## NdNiIn in P-62m, No. 189
DFT-r2SCAN results
ΔE_hull: 4 meV atom⁻¹
DOS at the Fermi level: 0.95 per eV per atom
unrenormalised electronic heat capacity coefficient: 6.75 mJ/(mol K²)
density ρ: 8.23 g/cm3

## TiGeSb in P4/nmm, No. 129
DFT-r2SCAN results
ΔE_hull: 0.0 meV atom⁻¹
atomization energy per atom: 4.15 eV/atom
DOS at the Fermi level: 0.41 per eV per atom
unrenormalised electronic heat capacity coefficient: 2.91 mJ/(mol K²)
density ρ: 7.13 g/cm3
E_form (SOC): -0.443 eV/atom

## Mo3Ru2N in P4132, No. 213
DFT-r2SCAN results
ΔE_hull: 31 meV atom⁻¹
atomization energy per atom: 5.89 eV/atom
DOS at the Fermi level: 0.95 per eV per atom
unrenormalised electronic heat capacity coefficient: 13.38 mJ/(mol K²)
density ρ: 10.67 g/cm3

## YCuSb in P-6m2, No. 187
DFT-r2SCAN results
ΔE_hull: 139 meV atom⁻¹
atomization energy per atom: 4.31 eV/atom
DOS at the Fermi level: 0.49 per eV per atom
unrenormalised electronic heat capacity coefficient: 3.45 mJ/(mol K²)
density ρ: 6.88 g/cm3
E_form (SOC): -0.792 eV/atom

## Pt4Cu3Sn in I4/mmm, No. 139
DFT-r2SCAN results
ΔE_hull: 0.0 meV atom⁻¹
atomization energy per atom: 5.01 eV/atom
DOS at the Fermi level: 0.34 per eV per atom
unrenormalised electronic heat capacity coefficient: 6.48 mJ/(mol K²)
density ρ: 15.7 g/cm3
E_form (SOC): -0.275 eV/atom

## Cu3V4O12 in Cm, No. 8
r2SCAN+U results
ΔE_hull: 51 meV atom⁻¹
DOS at the Fermi level: 0.17 per eV per atom
unrenormalised electronic heat capacity coefficient: 7.4 mJ/(mol K²)
density ρ: 5.16 g/cm3

## Zr8O2N in P-3m1, No. 164
DFT-r2SCAN results
ΔE_hull: 94 meV atom⁻¹
atomization energy per atom: 6.48 eV/atom
DOS at the Fermi level: 0.80 per eV per atom
unrenormalised electronic heat capacity coefficient: 20.8 mJ/(mol K²)
density ρ: 6.31 g/cm3

## LaAu4Sn6 in I-42m, No. 121
DFT-r2SCAN results
ΔE_hull: 85 meV atom⁻¹
atomization energy per atom: 3.65 eV/atom
DOS at the Fermi level: 0.48 per eV per atom
unrenormalised electronic heat capacity coefficient: 12.4 mJ/(mol K²)
density ρ: 9.60 g/cm3
E_form (SOC): -0.284 eV/atom

## Pt3CuGa in C2/c
DFT-r2SCAN results
ΔE_hull: 49 meV atom⁻¹
atomization energy per atom: 5.15 eV/atom
DOS at the Fermi level: 0.42 per eV per atom
unrenormalised electronic heat capacity coefficient: 4.90 mJ/(mol K²)
density ρ: 16.7 g/cm3
E_form (SOC): -0.365 eV/atom

## La8RuRh3 in C222, No. 21
DFT-r2SCAN results
ΔE_hull: 32 meV atom⁻¹
atomization energy per atom: 5.01 eV/atom
DOS at the Fermi level: 0.82 per eV per atom
unrenormalised electronic heat capacity coefficient: 23.3 mJ/(mol K²)
density ρ: 6.36 g/cm3

## Ca13Pt2 in P-1
DFT-r2SCAN results
ΔE_hull: 9 meV atom⁻¹
atomization energy per atom: 2.90 eV/atom
DOS at the Fermi level: 0.87 per eV per atom
unrenormalised electronic heat capacity coefficient: 30.6 mJ/(mol K²)
density ρ: 2.60 g/cm3
E_form (SOC): -0.322 eV/atom

## ScZrCu6 in Pmm2, No. 25
DFT-r2SCAN results
ΔE_hull: 41 meV atom⁻¹
atomization energy per atom: 4.30 eV/atom
DOS at the Fermi level: 0.47 per eV per atom
unrenormalised electronic heat capacity coefficient: 8.96 mJ/(mol K²)
density ρ: 7.65 g/cm3

## Ni3RuRh3 in P63/m, No. 176
DFT-r2SCAN results
ΔE_hull: 70 meV atom⁻¹
atomization energy per atom: 5.16 eV/atom
DOS at the Fermi level: 1.20 per eV per atom
unrenormalised electronic heat capacity coefficient: 19.81 mJ/(mol K²)
density ρ: 11.12 g/cm3

## Ti5Ge3N in P63/mcm, No. 193
DFT-r2SCAN results
ΔE_hull: 0.0 meV atom⁻¹
atomization energy per atom: 5.48 eV/atom
DOS at the Fermi level: 0.51 per eV per atom
unrenormalised electronic heat capacity coefficient: 10.71 mJ/(mol K²)
density ρ: 6.14 g/cm3

## IrPt2Sn4 in R-3m, No. 166
DFT-r2SCAN results
ΔE_hull: 50 meV atom⁻¹
atomization energy per atom: 4.93 eV/atom
DOS at the Fermi level: 0.33 per eV per atom
unrenormalised electronic heat capacity coefficient: 5.39 mJ/(mol K²)
density ρ: 11.93 g/cm3
E_form (SOC): -0.398 eV/atom

## Sr3Ag3Al2 in Pnma, No. 62
DFT-r2SCAN results
ΔE_hull: 16 meV atom⁻¹
atomization energy per atom: 2.93 eV/atom
DOS at the Fermi level: 0.56 per eV per atom
unrenormalised electronic heat capacity coefficient: 10.56 mJ/(mol K²)
density ρ: 4.85 g/cm3